Computed values

Task: estimate the HSE06 + SOC result for the MgSTe (Te content 18.75%)–CdS heterointerface on Hg0.25Zn0.75Se(001).
Answer: electron barrier from MgS0.8125Te0.1875 into CdS -1.397 eV, hole barrier from MgS0.8125Te0.1875 into CdS 0.261 eV, computed bandgap of MgS0.8125Te0.1875 3.224 eV and computed bandgap of CdS 2.087 eV

Task: estimate the HSE06 + SOC result for Zn0.1875Cd0.8125Se/Hg0.125Cd0.8125Mg0.0625S0.4375Se0.5625 on InP(001).
Answer: electron barrier from Zn0.1875Cd0.8125Se into Hg0.125Cd0.8125Mg0.0625S0.4375Se0.5625 -0.143 eV, hole barrier from Zn0.1875Cd0.8125Se into Hg0.125Cd0.8125Mg0.0625S0.4375Se0.5625 0.133 eV, computed bandgap of Zn0.1875Cd0.8125Se 1.46 eV and computed bandgap of Hg0.125Cd0.8125Mg0.0625S0.4375Se0.5625 1.45 eV

Q: What does HSE06 + SOC give for the InAsP (P content 37.5%)–InP heterointerface on InP(110)?
A: The electron barrier from InAs0.625P0.375 into InP is 0.233 eV, the hole barrier from InAs0.625P0.375 into InP is 0.425 eV, the computed bandgap of InAs0.625P0.375 is 0.726 eV and the computed bandgap of InP is 1.384 eV.

Q: What does a dielectric-dependent hybrid + SOC give for the K0.5Ag0.5Ta0.5Nb0.5O3–K0.5Ag0.5NbO3 heterointerface on K0.5Ag0.5Ta0.5Nb0.5O3(001) (remark: this method failed a lab check: barrier for electrons)?
A: The electron barrier from K0.5Ag0.5Ta0.5Nb0.5O3 into K0.5Ag0.5NbO3 is -0.299 eV.

Task: estimate the HSE06 + SOC result for the GeSn (Sn content 12.5%)–SiGe (Ge content 75%) heterointerface on Ge(001).
Answer: electron barrier from Ge0.875Sn0.125 into Si0.25Ge0.75 -0.000226 eV, hole barrier from Ge0.875Sn0.125 into Si0.25Ge0.75 0.405 eV and computed bandgap of Si0.25Ge0.75 0.788 eV

Task: estimate the HSE06 + SOC result for the GaAs–GaAsP (P content 87.5%) heterointerface on AlP(110).
Answer: electron barrier from GaAs into GaAs0.125P0.875 0.244 eV, hole barrier from GaAs into GaAs0.125P0.875 0.666 eV, computed bandgap of GaAs 1.24 eV and computed bandgap of GaAs0.125P0.875 2.15 eV

Task: estimate the HSE06 + SOC result for the AlGaP (Al content 31.25%)–ZnS heterointerface on ZnS(110) (remark: this method failed a lab check: barrier for electrons).
Answer: electron barrier from Al0.3125Ga0.6875P into ZnS 0.320 eV

Task: estimate the HSE06 + SOC result for the ZnSTe (Te content 31.25%)–ZnSSe (Se content 87.5%) heterointerface on ZnS0.125Se0.875(001).
Answer: electron barrier from ZnS0.6875Te0.3125 into ZnS0.125Se0.875 -0.071 eV, hole barrier from ZnS0.6875Te0.3125 into ZnS0.125Se0.875 0.421 eV, computed bandgap of ZnS0.6875Te0.3125 2.052 eV and computed bandgap of ZnS0.125Se0.875 2.401 eV

Task: estimate the HSE06 + SOC result for the SiGe (Ge content 56.25%)–Ge heterointerface on Ge(001).
Answer: electron barrier from Si0.4375Ge0.5625 into Ge 0.274 eV, hole barrier from Si0.4375Ge0.5625 into Ge -0.258 eV, computed bandgap of Si0.4375Ge0.5625 0.699 eV and computed bandgap of Ge 0.716 eV

Q: What does HSE06 + SOC give for MgS/Si0.09375Ge0.90625 on GaAs(110) (remark: this method failed a lab check: barrier for electrons)?
A: The electron barrier from MgS into Si0.09375Ge0.90625 is -0.497 eV.

Q: What does HSE06 + SOC give for the AlAs–In0.1875Al0.5625Ga0.25P heterointerface on GaAs(001)?
A: The electron barrier from AlAs into In0.1875Al0.5625Ga0.25P is -0.160 eV, the hole barrier from AlAs into In0.1875Al0.5625Ga0.25P is 0.153 eV, the computed bandgap of AlAs is 1.971 eV and the computed bandgap of In0.1875Al0.5625Ga0.25P is 1.965 eV.

Task: estimate the HSE06 + SOC result for the GaAsSb (Sb content 87.5%)–GaSb heterointerface on GaSb(001).
Answer: electron barrier from GaAs0.125Sb0.875 into GaSb 0.162 eV, hole barrier from GaAs0.125Sb0.875 into GaSb -0.011 eV, computed bandgap of GaAs0.125Sb0.875 0.438 eV and computed bandgap of GaSb 0.589 eV